Calculated properties

At the r2SCAN+rVV10 level, CeNa2Se4U (P2/m) shows a ΔE_f of -1.75 eV/atom.

According to r²SCAN, Be2Co3Cu4Pd (P4/mmm) has a density ρ of 8.59 g/cc, an energy relative to competing phases of 124 meV atom⁻¹, a cohesive energy per atom of 4.18 eV/atom and a DOS at E_F of 0.54 per eV per atom.

According to SCAN, Ge2Ni3Ti (P63/mmc) (remark: doubtful: it includes the strain energy of another functional's geometry) has a ΔE_f of -0.50 eV/atom.

At the optB88-vdW level, Sr2NiTaO6 (Fm-3m) (spins ferromagnetic) shows an electronic density of states near the Fermi level (within about 0.4 eV) of 0.180 states/eV per atom, a spin polarization ratio near the Fermi energy of 75.17 % and a maximum site-projected spin moment of 0.841 Bohr magnetons.

According to r²SCAN, Zr2PdZn2 (P4/mbm) has a σ_abs/V for a small spherical nanoparticle in water at λ = 400–700 nm of 16 μm²/μm³ and a σ_abs/V for a small spherical nanoparticle in water at λ = 700–1350 nm of 5.7 μm²/μm³.

At the HSE06 level, a (100)-oriented BiO3Sc surface (C2/m) (terminated by O over Bi, from the bulk band edges) shows a surface IP of 5.55 eV.

According to r²SCAN, AlRu4Si3 (P4/mmm) has a G of 119 GPa and an elastic modulus of 310 GPa.

At the r²SCAN level, Hf3NbMn8 (P3m1) shows a magnitude of the Hf spin magnetic moment with spin-orbit coupling of 0.20 Bohr magnetons and a magnitude of the Nb spin magnetic moment with spin-orbit coupling of 0.48 Bohr magnetons.

At the r2SCAN+rVV10 level, K2O9Si3Ti (R3) shows a density ρ of 2.79 g/cc, an energy relative to competing phases of 13 meV atom⁻¹ and a cohesive energy per atom of 6.12 eV/atom.

According to r²SCAN, AgInS4Si (I-4) (remark: signs depend on the cell's orientation) has an ionic contribution to the Pockels coefficient r41 of 2.58 pm/V, an ionic contribution to the Pockels coefficient r63 of 1.49 pm/V, an ionic contribution to the Pockels coefficient r13 of 0.12 pm/V and an ionic contribution to the Pockels coefficient r51 of 0.32 pm/V.

According to r²SCAN, Pd5RhTi6 (Immm) has an electronic DOS at the Fermi energy of 0.79 per eV per atom.

At the r2SCAN+rVV10 with HSE06 band edges level, Cr at the Mg position (Cr_Mg) in AgAlMg2Se4 (I-42m) (in the growth that favours it most) shows a formation energy in the +2 charge state with the Fermi level at the valence band maximum of 0.27 eV, a formation energy in the +1 charge state with the Fermi level at the valence band maximum of 0.30 eV, a formation energy in the 0 charge state with the Fermi level at the valence band maximum of 1.20 eV and a formation energy in the -1 charge state with the Fermi level at the valence band maximum of 3.55 eV.

At the r²SCAN level, GeO2 (Pna21) shows a bulk modulus of 21 GPa. As measured, GeO2 (rutile type, P42/mnm) has a bulk modulus of 250 GPa.

At the r2SCAN+rVV10 level, I6PaTl (C2/m) shows a calculated smallest direct gap of 1.51 eV and a calculated E_g (with SOC) of 1.32 eV.

According to r²SCAN, FeGe2Y6 (P-62m) has a per-atom electron population of the occupied Ge(4p) states of 3.3 and an occupied Ge 4p band centre relative to E_F of -2.02 eV.

At the r²SCAN level, Bi2S4Zn (C2/m) shows a per-atom electron population of the occupied Bi(6s) states of 1.9, a normalized first moment of the occupied Bi 6s projected density of states about the VBM of -9.99 eV, a per-atom electron population of the occupied Bi(6p) states of 2.2, a per-atom electron population of the occupied Zn(3d) states of 10, a normalized first moment of the occupied Zn 3d projected density of states about the VBM of -6.32 eV and a per-atom electron population of the occupied S(3p) states of 4.8.

At the r²SCAN level, Au5GaSc6 (Cmmm) shows a G of 37.9 GPa, an elastic modulus of 102 GPa, a Poisson coefficient of 0.34, a density ρ of 9.48 g/cc, a modulus of hydrostatic compression of 109 GPa and a universal elastic anisotropy index of 0.55.

According to HSE06, CuGaS4Zn2 (I-42m) has a calculated electronic band gap of 2.63 eV.

At the r²SCAN level, Mn2Nb3Pd (P4/mmm) shows a wavenumber of the lowest-lying optical phonon at the Brillouin zone centre (negative if imaginary) of 73.33 cm-1.

According to r²SCAN, CaIrN (P42/mmc) has a σ_abs/V for a small spherical nanoparticle in water at λ = 400–700 nm of 24 μm²/μm³ and a σ_abs/V for a small spherical nanoparticle in water at λ = 700–1350 nm of 5.8 μm²/μm³.

According to r²SCAN, BNTa2 (Cmcm) has a bulk modulus of 327 GPa.

According to r2SCAN+SOC, CrMoRh2 (I4/mmm) has a MAE per unit volume of 2.16 MJ/m³ and a magnetic anisotropy energy (MAE) of 0.75 meV per magnetic atom.

According to r²SCAN, Ba3O9TaTi2 (P-3m1) has an electronic density of states near the Fermi level (within about 0.4 eV) of 0.228 states/eV per atom and a mixing enthalpy with respect to Pm-3m BaTiO3 and Pm-3m BaTaO3 of -50.82 meV atom⁻¹.

According to r²SCAN, a (101)-oriented IrPPr surface (I41md) (terminated by Pr over P) has an electron work function of 2.46 eV.

According to r2SCAN with HSE06 band edges, F on O's site in HoAl3(BO3)4 (R32) (site 9e at 0.85 0 0.5, in the growth that favours it most) has a midgap formation energy of 1.03 eV.

At the HSE06+SOC level, p-type carriers in AsIn3Se2Te (Cm) shows a Seebeck coefficient (1e+18 cm⁻³ doping, 900 K) of 648 μV K⁻¹, a Seebeck coefficient (1e+19 cm⁻³ doping, 900 K) of 459 μV K⁻¹, a Seebeck coefficient (1e+20 cm⁻³ doping, 900 K) of 264 μV K⁻¹ and a Seebeck coefficient (1e+21 cm⁻³ doping, 900 K) of 85 μV K⁻¹.

At the r²SCAN level, inverse perovskite InNNd3 shows a dω_max/dP of 8.3 cm-1/GPa, a −d ln ω_max/d ln V of 1.87, a lowest Grüneisen parameter among modes from 50 cm-1 upward of 0.3 and a K of 81 GPa.

According to r2SCAN+rVV10, As2K2LiV (Ibam) has a saturation magnetization of 0.16 T and a spin polarization at the Fermi level of 100 %.

According to r2SCAN+U, IrNiO6Te (P-31c) has a Ni-site V_zz of -0.65 ×10²¹ V/m², an electric field gradient asymmetry η at the nickel nucleus of 0.00, a Ni quadrupolar coupling magnitude of 2.53 MHz, a maximum nickel nuclear quadrupole resonance (NQR) frequency of 1.27 MHz, a Te-site V_zz of 6.85 ×10²¹ V/m² and an electric field gradient asymmetry η at the tellurium nucleus of 0.00.

According to r²SCAN, Al2Au2CaMg (P-3m1) has a ΔE_f of -0.62 eV/atom.

According to r²SCAN, a (100)-oriented AlBa2O6Sb surface (Fm-3m) (terminated by a half-occupied layer of Ba2O2 over AlSbO4) has a surface energy per unit area of 1.29 J/m².

At the LDA level, H2O6P2Zr (P-3) shows a ΔE_f of -2.41 eV/atom.